Computed values

Q: What does PET-OMat-S (machine-learned potential) give for NaAs3 [R-3m]?
A: The cell volume per atom is 36 Å3/atom.